Task: estimate the r²SCAN result for a (1 1 0) slab of YScN2 (No. 123) (YScN2-terminated, with YScN2 beneath, from the bulk band edges).
Answer: CBM depth below vacuum 2.96 eV